Simulation summary

Crystal & Functional & Remark & Harmonic specific heat at 100 K [J/(g K)] & Harmonic specific heat at 150 K [J/(g K)] & Harmonic specific heat at 200 K [J/(g K)] & Harmonic specific heat at 250 K [J/(g K)] & Harmonic specific heat at room temperature [J/(g K)] & Harmonic specific heat at 400 K [J/(g K)] \\
\hline
glassy Zr₀.₆₇Hf₀.₃₃O₂ & r²SCAN+rVV10 & a learned potential made the glass & 0.146 & 0.228 & 0.292 & 0.339 & 0.373 & 0.416 \\
glassy Si₀.₈₃N₀.₁H₀.₀₇ (2.191 g/cm3) & r²SCAN+rVV10 & a learned potential made the glass & 0.296 & 0.471 & 0.600 & 0.692 & 0.757 & 0.839 \\
glassy Si₀.₅₁Ca₀.₄₉OxNy (N/(N+O) = 0.26) & r²SCAN+rVV10 & a learned potential made the glass & 0.276 & 0.429 & 0.549 & 0.644 & 0.719 & 0.825 \\